First-principles data

r2SCAN+rVV10 run on Ca₂GaSbSe₅ (Cmc2₁, No. 36) finished: vibrational entropy (50 K) = 47.7 J/(mol K), vibrational entropy (100 K) = 135.9 J/(mol K), vibrational entropy (200 K) = 266.4 J/(mol K), vibrational entropy (298 K) = 350.1 J/(mol K), vibrational entropy (600 K) = 504.0 J/(mol K), vibrational entropy (1000 K) = 618.3 J/(mol K)
r2SCAN+U run on NaTlNiF₆ (P-31c, No. 163) finished: vibrational entropy (50 K) = 27.0 J/(mol K), vibrational entropy (100 K) = 74.7 J/(mol K), vibrational entropy (200 K) = 169.2 J/(mol K), vibrational entropy (298 K) = 243.0 J/(mol K), vibrational entropy (600 K) = 387.9 J/(mol K), vibrational entropy (1000 K) = 500.4 J/(mol K)
r2SCAN+U run on perovskite TmVO₃ finished: vibrational entropy (50 K) = 6.5 J/(mol K), vibrational entropy (100 K) = 23.0 J/(mol K), vibrational entropy (200 K) = 61.5 J/(mol K), vibrational entropy (298 K) = 96.0 J/(mol K), vibrational entropy (600 K) = 171.5 J/(mol K), vibrational entropy (1000 K) = 232.5 J/(mol K)
r2SCAN+U run on ScIn₂VO₆ (R3, No. 146) finished: vibrational entropy (50 K) = 10 J/(mol K), vibrational entropy (100 K) = 41 J/(mol K), vibrational entropy (200 K) = 120 J/(mol K), vibrational entropy (298 K) = 190 J/(mol K), vibrational entropy (600 K) = 342 J/(mol K), vibrational entropy (1000 K) = 465 J/(mol K)
r2SCAN+rVV10 run on Li₂Pt(OH)₆ (P-3, No. 147) finished: vibrational entropy (50 K) = 10 J/(mol K), vibrational entropy (100 K) = 39 J/(mol K), vibrational entropy (200 K) = 114 J/(mol K), vibrational entropy (298 K) = 184 J/(mol K), vibrational entropy (600 K) = 356 J/(mol K), vibrational entropy (1000 K) = 507 J/(mol K)
DFT (r2SCAN) run on Ba4OF6 (P42/nmc) finished: vibrational entropy (50 K) = 38 J/(mol K), vibrational entropy (100 K) = 121 J/(mol K), vibrational entropy (200 K) = 262 J/(mol K), vibrational entropy (298 K) = 360 J/(mol K), vibrational entropy (600 K) = 544 J/(mol K), vibrational entropy (1000 K) = 683 J/(mol K)
DFT (r2SCAN) run on SnIrSe (P2₁/c, No. 14) finished: vibrational entropy (50 K) = 8.7 J/(mol K), vibrational entropy (100 K) = 32.4 J/(mol K), vibrational entropy (200 K) = 73.2 J/(mol K), vibrational entropy (298 K) = 100.5 J/(mol K), vibrational entropy (600 K) = 151.2 J/(mol K), vibrational entropy (1000 K) = 189.3 J/(mol K)
DFT (r2SCAN) run on PdRuF₆ (R-3, No. 148) finished: vibrational entropy (50 K) = 17.6 J/(mol K), vibrational entropy (100 K) = 56.8 J/(mol K), vibrational entropy (200 K) = 133.6 J/(mol K), vibrational entropy (298 K) = 195.2 J/(mol K), vibrational entropy (600 K) = 320.8 J/(mol K), vibrational entropy (1000 K) = 419.2 J/(mol K)